- tetragonal InB₂N₂P [I4̄m2, tetragonal]: mBJ electron band mass 0.39 m_e
- monoclinic HfSrSi₂O₇ [C2, monoclinic]: r²SCAN electron band mass 0.56 m_e
- corundum-type In₂O₃, +2.25% shear strain between [1-100] and [11-20]: PBEsol electron band mass 0.15 m_e [observed: unstrained In2O3 (Ia-3): electron mass 0.3 m_e (density-of-states)]
- tetragonal ZnLiCsTe₂ [I4̄m2, tetragonal]: HLE17 electron band mass 0.26 m_e
- monoclinic MoTbO₄Cl [C2/m, monoclinic]: r²SCAN electron band mass 1.50 m_e
- YTlGeCl6 [P312]: r²SCAN (remark: doubtful: two programs disagree under PBEsol) electron band mass 2.43 m_e
- hexagonal TlBiSeTe [P6̄m2, hexagonal]: PBEsol (remark: doubtful) electron band mass 0.15 m_e
- SrCaNI [P63mc]: r²SCAN electron band mass 0.68 m_e
- monoclinic Os₂RbCsO₈ [C2/m, monoclinic]: r2SCAN+rVV10 electron band mass 7.00 m_e
- tetragonal AuRb₃I₂ [I4/mmm, tetragonal]: PBEsol electron band mass 0.58 m_e
- monoclinic CrLaO₄Br [C2/m, monoclinic]: r²SCAN electron band mass 8.60 m_e
- Sr5N2S2 [C2/m]: r2SCAN+SOC electron band mass 0.32 m_e
- triclinic C₁₄H₁₀BrN₃O₃ [P1, triclinic]: r2SCAN+rVV10 electron band mass 10.00 m_e
- RbCr3S5 [C2/m]: r²SCAN electron band mass 3.10 m_e
- tetragonal TiSn₂O₄ [P4₂/mbc, tetragonal], +4.5% biaxial strain in the (001) plane: r²SCAN electron band mass 1.11 m_e
- trigonal TiInNaF₆ [P312, trigonal]: MS-B86bl (remark: doubtful) electron band mass 6.76 m_e